Computed values

[DFT (PBEsol)] Mg5Si3 [I4/mcm]: net spin moment = 0.00 μ_B/atom
[r2SCAN+rVV10] PtNaBr5 [C2/c, no. 15]: zz component of the Na electric-field-gradient tensor in its principal axis system = 0.92 ×10²¹ V/m², asymmetry parameter of the electric field gradient at Na = 0.98, abs(C_Q) for Na = 2.30 MHz, max. NQR freq. (Na) = 1.32 MHz